r²SCAN+U gives monoclinic CuMnO2 (at 300 K) a lattice thermal conductivity along the a axis within a single 100 nm grain of 5.6 W/mK, a κL along b in a single 100 nm grain of 15 W/mK and a lattice thermal conductivity κL of an individual 100 nm crystallite along the c axis of 15 W/mK.
r2SCAN gives Li2WO3(TeO3) (P21/c) (at 300 K) a lattice thermal conductivity along the a axis within a single 100 nm grain of 2.2 W/mK, a κL along b in a single 100 nm grain of 1.4 W/mK and a lattice thermal conductivity κL of an individual 100 nm crystallite along the c axis of 1.7 W/mK.
r²SCAN+rVV10 predicts that Cu2Al2Te3Se (C2, #5) (at 600 K) has a lattice thermal conductivity along the a axis within a single 100 nm grain of 2.0 W/mK, a κL along b in a single 100 nm grain of 2.0 W/mK and a lattice thermal conductivity κL of an individual 100 nm crystallite along the c axis of 2.1 W/mK.
r²SCAN+rVV10 predicts that Ca3In2As4 (Pnnm) (at 300 K) has a lattice thermal conductivity along the a axis within a single 100 nm grain of 1.0 W/mK, a κL along b in a single 100 nm grain of 1.2 W/mK and a lattice thermal conductivity κL of an individual 100 nm crystallite along the c axis of 2.2 W/mK.
r2SCAN gives AgCuVO4 (Pnma, #62) (at 300 K) a lattice thermal conductivity along the a axis within a single 100 nm grain of 1.5 W/mK, a κL along b in a single 100 nm grain of 1.7 W/mK and a lattice thermal conductivity κL of an individual 100 nm crystallite along the c axis of 1.3 W/mK.
r²SCAN+rVV10 gives 1T-Gd2CCl2 (P-3m1) (at 600 K) a lattice thermal conductivity along the a axis within a single 100 nm grain of 3.1 W/mK, a κL along b in a single 100 nm grain of 3.1 W/mK and a lattice thermal conductivity κL of an individual 100 nm crystallite along the c axis of 0.39 W/mK.
r²SCAN+U gives SrV3O7 (Pnma, #62) (at 300 K) a lattice thermal conductivity along the a axis within a single 100 nm grain of 1.4 W/mK, a κL along b in a single 100 nm grain of 3.6 W/mK and a lattice thermal conductivity κL of an individual 100 nm crystallite along the c axis of 2.9 W/mK.
r2SCAN predicts that chalcopyrite BeGeP2 (at 300 K) has a lattice thermal conductivity along the a axis within a single 100 nm grain of 16 W/mK, a κL along b in a single 100 nm grain of 16 W/mK and a lattice thermal conductivity κL of an individual 100 nm crystallite along the c axis of 16 W/mK.
r2SCAN gives Zr2Ni2AlSb (I-42d, #122) (at 600 K) a lattice thermal conductivity along the a axis within a single 100 nm grain of 4.4 W/mK, a κL along b in a single 100 nm grain of 4.4 W/mK and a lattice thermal conductivity κL of an individual 100 nm crystallite along the c axis of 4.0 W/mK.
r²SCAN+rVV10 predicts that BaUP2S8 (P42/mbc) (at 300 K) has a lattice thermal conductivity along the a axis within a single 100 nm grain of 0.86 W/mK, a κL along b in a single 100 nm grain of 0.86 W/mK and a lattice thermal conductivity κL of an individual 100 nm crystallite along the c axis of 1.4 W/mK.
r²SCAN+rVV10 predicts that RbMnP (P4/nmm, #129) (at 300 K) has a lattice thermal conductivity along the a axis within a single 100 nm grain of 4.9 W/mK, a κL along b in a single 100 nm grain of 4.9 W/mK and a lattice thermal conductivity κL of an individual 100 nm crystallite along the c axis of 1.1 W/mK.
r²SCAN+U gives CuMn2(PO4)3 (P-1, #2) (at 300 K) a lattice thermal conductivity along the a axis within a single 100 nm grain of 1.7 W/mK, a κL along b in a single 100 nm grain of 1.8 W/mK and a lattice thermal conductivity κL of an individual 100 nm crystallite along the c axis of 1.6 W/mK.